Calculated properties

| compound | symmetry | functional | result |
|---|---|---|---|
| LiYb2F7 | Cmm2 | DFT-HSE06 | computed minimum vertical gap between the valence and conduction bands 6.67 eV |
| HfZrON2 | I4mm | DFT-HSE06 | computed minimum vertical gap between the valence and conduction bands 3.19 eV; bandgap calculated with spin–orbit coupling (SOC) 2.85 eV; computed lowest direct energy gap with spin–orbit effects 3.12 eV |
| RbNaNp2Br8 | P-1 | r2SCAN+rVV10 | computed minimum vertical gap between the valence and conduction bands 1.72 eV; bandgap calculated with spin–orbit coupling (SOC) 1.62 eV |
| C9H14Cl3HgN | Ama2 | DFT-HSE06 | computed minimum vertical gap between the valence and conduction bands 4.45 eV; bandgap calculated with spin–orbit coupling (SOC) 4.40 eV; computed lowest direct energy gap with spin–orbit effects 4.46 eV |
| Mg3Al14O24 | Cm | DFT-HSE06 | computed minimum vertical gap between the valence and conduction bands 6.62 eV; ρ_calc 3.61 g/cm³; signed distance to the hull of all other phases (positive above) 20 meV atom⁻¹ |
| Cs3K2AgCl6 | C2/m | DFT-HSE06 | computed minimum vertical gap between the valence and conduction bands 4.77 eV; bandgap calculated with spin–orbit coupling (SOC) 4.73 eV |
| RhTaO4 | P2/c | HSEsol | computed minimum vertical gap between the valence and conduction bands 2.89 eV; bandgap calculated with spin–orbit coupling (SOC) 2.65 eV; ρ_calc 8.92 g/cm³; signed distance to the hull of all other phases (positive above) 40 meV atom⁻¹ |
| double perovskite La2MgTiO6 | - | DFT-HSE06 | computed minimum vertical gap between the valence and conduction bands 4.94 eV |